Mg2BeSe3 (Imm2) by r2SCAN -> magnetic moment 0.00 μB/formula unit
Sr5BiP2F (I4/mcm) by r2SCAN -> magnetic moment 0.00 μB/formula unit